Calculated properties

Am6HfO12 [#148] by r²SCAN → Drude plasma frequency 0.67 eV, vF,rms 0.68 ×10⁵ m/s, ρλ 80.2 ×10⁻¹⁶ Ω m², minimum plasma frequency 0.62 eV, Drude plasma energy (maximum over directions) 0.69 eV, product of resistivity and electron mean free path along the most favourable axis 75.6 ×10⁻¹⁶ Ω m²
LiClF2 [#194] by PET-MAD-S 1.6 (machine-learned potential) → lowest optical-branch frequency at the BZ center (negative for an imaginary mode) -44.64 cm-1